Simulation summary

compound & space group & case & functional & remark & result \\
\hline
FMgSbSr & P4/nmm & Vac$_{\mathrm{Mg}}$ & r2SCAN with HSE06 band edges & further charges may be stable & trap level E$_t$ − E$_v$ (2+/0) 0.16 eV; trap depth E$_c$ − E$_t$ (2+/0) 1.53 eV; trap level E$_t$ − E$_v$ (0/2-) 0.33 eV; trap depth E$_c$ − E$_t$ (0/2-) 1.35 eV \\
magnesium palladium fluoride (MgPdF$_6$) & R$\bar{3}$ & electrons & r2SCAN+SOC & The electrons are so heavy that they may hop rather than move in bands, which the calculation assumes & maximum S²σ/τ at 300 K 15 ×10¹⁰ W/(m K² s); maximum S²σ/τ at 600 K 14 ×10¹⁰ W/(m K² s); maximum S²σ/τ at 900 K 11 ×10¹⁰ W/(m K² s) \\
Mn$_2$O$_4$Si & Fd$\bar{3}$m & temperature: 300 & r2SCAN+U & without scattering by spins & lattice thermal conductivity along the most conductive direction at 300 K (BTE, r2SCAN+U) 7.68 W m-1 K-1; orientation-averaged κ$_{ph}$ at 300 K with all elements monoisotopic (Boltzmann transport, r2SCAN with a Hubbard U correction) 7.69 W m-1 K-1; lattice thermal conductivity along the a axis at 300 K from the Boltzmann transport equation with r2SCAN+U 7.68 W m-1 K-1; κ$_{lat}$,b (300 K, BTE, r²SCAN+U) 7.68 W m-1 K-1; r²SCAN+U Boltzmann transport lattice thermal conductivity κ$_{lat}$ along [001] at 300 K 7.68 W m-1 K-1 \\
LaPmBr5 & P21/m & - & r2SCAN+rVV10 & - & electron effective mass m$_e$* along the b direction 1.1 mₑ; conduction-band effective mass at 3° from [101] 3.3 mₑ; conduction-band effective mass at 27° from [10$\bar{1}$] 28 mₑ \\
GaAlSe3 & Cmc21 & +1% uniaxial strain along [001] & r2SCAN+D3(BJ) & - & unit cell dimension a 3.778 angstrom; b lattice parameter 19.71 angstrom; unit-cell edge length c 6.286 angstrom; theoretical density 4.735 g/cm^3; average nearest-neighbor distance 2.411 angstrom; minimum first-shell distance around Se 2.368 angstrom \\
protactinium hydride (Pa$_4$H$_{15}$) & I$\bar{4}$3d & - & DFT-r2SCAN & - & magnetic moment per atom 0.26 μ_B/atom \\
IrLa$_3$NSe & P2$_1$/m & - & r2SCAN+rVV10 & - & La 5d PDOS at E$_F$ (states/eV/La atom) 0.59; La 4f PDOS at E$_F$ (states/eV/La atom) 0.041; Ir 5d PDOS at E$_F$ (states/eV/Ir atom) 0.10; N 2p PDOS at E$_F$ (states/eV/N atom) 0.090; Se 4p PDOS at E$_F$ (states/eV/Se atom) 0.092 \\
Ba2TbReO6 & Fm-3m & - & DFT-r2SCAN & - & K/G 2.28; speed of longitudinal sound waves 5.55 km s⁻¹; transverse acoustic velocity 2.92 km s⁻¹; average acoustic velocity 3.27 km s⁻¹; Debye temperature (Θ$_D$) 396 K; κ$_{ph}$,min 1.0 W m-1 K-1 \\